Computed values

Task: estimate the r2SCAN+rVV10 result for RbHgInCl4 (P21/m).
Answer: E_f -1.42 eV atom⁻¹